Calculated properties

CsSbTe2 in R3m was studied in r2SCAN+rVV10, where its calculated minimum vertical gap between the valence and conduction bands equals 1.39 eV.

Within r2SCAN+rVV10, body-centered tetragonal In(101) on a cubic CeO2(111) substrate is found to have a closest atomic contact across the interface of 2.24 Å and an interface dipole of -0.520 eV.

Ba3SrCo4O12 in Pm was studied in r2SCAN+U, where its density equals 5.91 g cm⁻³.

Within r2SCAN+SOC, Zr2N2Se in P63/mmc (remark: The undoped crystal's own electrons and holes change the coefficient by 10 μV/K or more up to 10¹⁸ per cm³ at 600 K and up to 10¹⁹ at 900 K, and the second set's often at heavier doping and lower temperature too. Those values hang on the gap, and on giving electrons and holes the same relaxation time. r2SCAN usually makes a gap too narrow) is found to have a thermoelectric power of the undoped crystal at 300 K with density-of-states scattering of 179 μV/K and a thermoelectric power of the undoped crystal at 900 K with density-of-states scattering of -134 μV/K.

WB2 on top of AlGaN2(000-1) was studied in r2SCAN, where its γ_int equals 1.23 J m⁻².

Within r2SCAN, Cu3SiS4 in I-42m, No. 121 is found to have a mean atomic volume of 17 Å3/atom.

Rb3K3PbI8 in R-3m, No. 166 was studied in r2SCAN+rVV10, where its average Bader volume per Rb atom equals 30.3 Å³, its average Bader volume per K atom equals 23.1 Å³, its average Bader volume per Pb atom equals 27.4 Å³ and its average Bader volume per I atom equals 59.7 Å³.

Within r2SCAN+rVV10, Pnnm PtGe2(010) on R-3m AgInO2(01-12) (remark: this method failed a lab check: work of separation) is found to have a work of separation of 1.25 J m⁻².

LaYbS3 in Pnma, No. 62 was studied in r2SCAN, where its zz component of the La electric-field-gradient tensor in its principal axis system equals -11.0 ×10²¹ V/m², its EFG asymmetry parameter η at the La site equals 0.40, its magnitude of the La quadrupole coupling constant equals 54.7 MHz and its frequency of the uppermost La NQR line equals 11.5 MHz.

Within r2SCAN, LaAg3Zn in I4mm, No. 107 is found to have a width of the hyperbolic region of 0.00 eV and an average interband ε₂ between 800 and 2500 nm of 48.

The (010) face of CaNiSi2O6 in C2/c, No. 15 (top layer half a layer of O, then Ca) was studied in r2SCAN+U, where its magnetic moment within the atomic spheres of the uppermost Ni atoms equals 1.64 Bohr magnetons.

Within PBEsol+DMFT, SrCa2CuSi2O8 in P-3m1, No. 164 is found to have a largest local d moment surviving at long times in the paramagnet of 0.920 Bohr magnetons and a largest unscreened (instantaneous) d-shell local moment of 0.962 Bohr magnetons.